## Fe-Ni compound FeNi4 (Immm)
PET-OMat-S (machine-learned potential) results
minimum optical phonon frequency ω_min at the Γ point (imaginary modes negative): 118.6 1/cm

## wurtzite zinc oxide, (10-10) plane strained biaxially by -2.4%
hybrid DFT (HSE06) results
minimum optical phonon frequency ω_min at the Γ point (imaginary modes negative): 95.20 1/cm

## rubidium yttrium thallium selenide (RbY2TlSe4) (P-6m2)
DFT (r2SCAN) results
minimum optical phonon frequency ω_min at the Γ point (imaginary modes negative): 36.43 1/cm
average high-frequency dielectric constant: 5.850
n_∞ (orientational average): 2.419
double refraction (n_e − n_o): -0.135

## barium strontium telluride (BaSrTe2) (R-3m), +1.5% axial strain in the [11-20] direction
hybrid DFT (HSE06) results
minimum optical phonon frequency ω_min at the Γ point (imaginary modes negative): 75.83 1/cm

## Bi4S3Sb2 (P-3m1), +2.25% biaxial strain in (0001), no Poisson relaxation
HSE06+D3 results
minimum optical phonon frequency ω_min at the Γ point (imaginary modes negative): -83.53 1/cm

## Ta-Mo-Ir compound Ta2MoIr (P4/mmm)
hybrid DFT (HSE06) results
remark: doubtful: differences from other cells or methods may come from unequal k-meshes, smearings or other settings
minimum optical phonon frequency ω_min at the Γ point (imaginary modes negative): 109.3 1/cm

## palladium gallium selenide (Pd5GaSe) (P4/mmm)
PET-MAD-S 1.6 (machine-learned potential) results
minimum optical phonon frequency ω_min at the Γ point (imaginary modes negative): 80.19 1/cm

## InGa2BP4 (R3m), on the lattice of InGa2BAs4
MACE-MPA-0 (machine-learned potential) results
minimum optical phonon frequency ω_min at the Γ point (imaginary modes negative): 50.44 1/cm